Cr substituting for V in Ca3VN3 [Cmcm] (1 in 4) was studied in HSE06, where its calculated maximum bandgap in the neighbourhood of the Fermi energy equals 1.708 eV, its calculated HOMO-LUMO gap equals 1.708 eV, its net spin magnetisation per cell equals 1 Bohr magnetons and its largest local magnetic moment (spin contribution) equals 0.864 Bohr magnetons.

Within r²SCAN, Hf4NbPd3 [P4/mmm] is found to have an unscreened Drude plasma energy of 4.43 eV, a lowest bare plasma energy over all polarisations of 3.19 eV, a lowest plasmon frequency of 12.14 eV, a plasmonic quality factor −ε1/ε2 at 633 nm of 0.85, a solar absorptance αs (opaque) of 34 % and a daylight transmittance of a 10 nm film of 36 %.

Within HSE03, AgSnSr [P-6m2] (remark: doubtful) is found to have a mean carrier speed at the Fermi energy of 9.122 10⁵ m/s.

F10O2Sn3Sr [C2/m] was studied in r2SCAN+rVV10, where its ρ equals 4.91 g cm⁻³ and its cohesive energy (E_coh) equals 4.60 eV atom⁻¹.